Calculated properties

At the r2SCAN+rVV10 level, triclinic C13H13FN2OS (P-1) shows an energy above hull of 215 meV/atom, a cohesive energy of 4.92 eV/atom and a density of 1.37 g/cm³.

At the r²SCAN level, La2Mg4NiCu (Amm2) shows a superconducting temperature at other mu star (0.10) of 0.13 K and a superconducting temperature at other mu star (0.16) of 0.00 K.

According to r2SCAN+U, tetragonal AcCrO4 (I41/amd) has a hole mass (in the ab plane) of 5.0 m_e and a hole mass (along c) of 5.5 m_e.

At the r2SCAN+U+rVV10 level, monoclinic FrCrBr3 (C2/m) shows an energy of formation of -1.43 eV per atom.

At the GGA-PBEsol level, the (10-10) surface of Ca3Mg4Y2 (P-3m1) (9.5 Å film) shows a work function of 2.99 eV.

According to r²SCAN, tetragonal Sc4TiAl5 (P4/mmm) has a shear modulus of 45.0 GPa, a Young's modulus of 115 GPa, a Poisson ratio of 0.28, a density of 3.25 g/cm³, a hydrostatic bulk modulus of 86.0 GPa and a universal anisotropy index of 8.6.

According to r²SCAN, hexagonal Y8CuP5S3 (P63/mmc) has a mean ε2 of the transitions between bands from 800 to 2500 nm of 9.2, a mean absorption of a small sphere in water from 700 to 1350 nm of 18.0 μm² per μm³ and a mean absorption of a small sphere in water from 400 to 700 nm of 16.0 μm² per μm³.

According to r²SCAN, the (101) surface of GdPS (Pnma) (ending in Gd over Gd and S) has an outer atoms move out from slab middle (Gd) of -0.33 Å.

At the r2SCAN+rVV10 level, triclinic C12H16F6N2O4V2 (P-1) shows an energy of formation of -0.91 eV per atom.

At the r2SCAN+rVV10 level, MgZn4O5 (I-4) shows an energy of formation of -1.91 eV per atom.

At the r²SCAN level, tetragonal La5PdSe4 (I4/m) shows a bulk modulus of 69 GPa.

According to r2SCAN+rVV10, tetragonal Ga2Se5 (I4/m) has a shear modulus of 26.9 GPa, a Young's modulus of 62.3 GPa, a Poisson ratio of 0.16, a density of 5.21 g/cm³, a hydrostatic bulk modulus of 28.4 GPa and a universal anisotropy index of 0.43.

According to r2SCAN shifted to the HSE06 gap, monoclinic NpHfN2Te (P21/m) has a computed onset above band gap of 0.15 eV, an onset of direct absorption at 10 per μm of 1.98 eV, a direct absorption at 589 nm of 19 per μm and an efficiency of an ideal solar cell 0.5 μm thick by direct absorption of 27.5 %.

According to HSE, a vacancy of O next to interstitial H in monoclinic HfO2 (P21/c) (remark: the atom fills the vacancy) has a binding energy (positive if they attract) (v_O(0) + H_i(+1) → v_O–H_i(+1)) of 2.89 eV.

At the rev-vdW-DF2 level, cubic Pd7Tl (Fm-3m) shows a volume of 16.0 Å³ per atom.

At the r2SCAN+rVV10 level, Ga4BiAs3 (P-43m) shows a bulk over shear modulus of 1.63, a longitudinal sound speed of 4.40 km/s, a transverse sound speed of 2.56 km/s, a mean sound speed of 2.84 km/s, a Debye temperature of 290 K and a minimum lattice thermal conductivity of 0.63 W/(m K).

At the HSE level, Na3YSc2Se6 (C2/m) shows a computed band gap of 2.37 eV.

At the r²SCAN level, hexagonal Tb2Ni12As7 (P-6) (remark: 4f levels left out) shows a computed band gap of 0.00 eV.

According to r²SCAN, monoclinic TaMoC (C2/m) has a states at the Fermi level of 0.37 per eV per atom.

At the r2SCAN+rVV10 with HSE06 band edges level, a Pr atom occupying a Cd lattice site (Pr_Cd) in rhombohedral CdInSbTe (R3m) (in the growth that favours it most) shows a formation energy with Fermi level in mid gap of 1.50 eV.

At the r²SCAN level, tetragonal Mg2CuIn8 (P4/mmm) shows an interband ε2 (0.5 eV) of 159, an interband ε2 (0.75 eV) of 99, an interband ε2 (1 eV) of 52, an interband ε2 (1.25 eV) of 41, an interband ε2 (1.5 eV) of 39 and an interband ε2 (2 eV) of 18.

At the r²SCAN level, hexagonal Yb3Si5 (P-62m) shows a nearest neighbours (Si–Si) of 2.38 Å and a nearest neighbours (Yb–Si) of 2.98 Å.

At the r²SCAN level, monoclinic Ca2RhGe2 (C2/m) shows a states at the Fermi level of 0.38 per eV per atom.

At the HSE level, orthorhombic Cs4Zn3F10(0 1 0) (Cmce) (CsF-terminated, with Zn beneath, from the bulk band edges) shows a surface ionization energy of 7.26 eV.